First-principles data

- SrCoO₃ (strontium cobaltite) (#127): DFT-r2SCAN unit-cell volume (Z = 2) 112.9 Å³
- Al₄CoU (#189): DFT-r2SCAN (remark: doubtful) unit-cell volume 296.2 Å³, number of formula units Z 3
- Rb2TlAsI6 (Fm-3m): DFT-r2SCAN unit-cell volume (40 atoms) 1826 Å³, volume per atom 45.64 Å³
- WTa₃C₂ (#156): DFT-r2SCAN unit-cell volume (Z = 1) 80.86 Å³
- BaCaHf2O6 (P4/mmm): DFT (LDA) unit-cell volume (10 atoms) 135.1 Å³
- ordered In₀.₅Ga₀.₂₅Al₀.₂₅Sb (#8): DFT-PBEsol unit-cell volume (16 atoms) 505.6 Å³
- ordered Ba₀.₅Ca₀.₅ZrO₃ (#123): DFT-PBEsol unit-cell volume 142.0 Å³, number of atoms in the cell 10, volume per atom 14.20 Å³
- SnCo₆La₁₂ (#204): DFT-r2SCAN unit-cell volume (Z = 2) 1060 Å³
- AlZn₂PdY (#44): HSEsol unit-cell volume (10 atoms) 179.4 Å³, volume per atom 17.94 Å³
- MgCdZn2Sb4 (P21): DFT-r2SCAN unit-cell volume 426.4 Å³, number of atoms in the cell 16
- Ga₃BP₄ (#160): DFT (LDA) unit-cell volume (hexagonal axes) 422.2 Å³, number of formula units Z 3, volume per atom 17.59 Å³
- La3SiTe2 (Immm): r2SCAN+rVV10 unit-cell volume (12 atoms) 393.2 Å³